formula, symmetry, method, remark, result
In3AlSb4, P-43m, r2SCAN and r2SCAN+rVV10, -, electronic permittivity 13.3; ionic permittivity 1.88; refractive index 3.65; birefringence 0.000; reflectance below the gap 0.325; electronic polarisability 51.0 Å³ per formula unit
CdBeSSe, Cm, r2SCAN, without LO-TO splitting, highest zone-center phonon frequency 519 cm⁻¹
In3Te4Br, Cc, r2SCAN+rVV10, -, formation energy -0.51 eV per atom
Ti2CuZn, I4/mmm, PET-OMat-S (machine-learned potential), -, elastic constant C11 156.7 GPa; elastic constant C12 77.39 GPa; elastic constant C13 97.76 GPa; elastic constant C33 154.6 GPa; elastic constant C44 75.88 GPa
C20H6F12O12S4, P-1, r2SCAN+rVV10, -, distance to the next valence band 0.68 eV
V4NiAuC2, P-6m2, r2SCAN, -, field gradient Vzz (Ni) 1.02 ×10²¹ V/m²; field gradient's asymmetry (Ni) 0.00; quadrupole coupling size (Ni) 4.01 MHz; highest NQR line (Ni) 2.00 MHz; field gradient's asymmetry (C) 0.00
MoTe2(0001) [P6_3/mmc] grown on CaCN2(11-20) [R-3m], -, r2SCAN+rVV10 with HSE06 band edges, -, valence offset (film less substrate) 0.208 eV; conduction offset (film less substrate) -3.44 eV
Y3MgN, Cmmm, r2SCAN, -, nearest neighbours (Y–N) 2.41 Å; nearest neighbours (Mg–Mg) 3.29 Å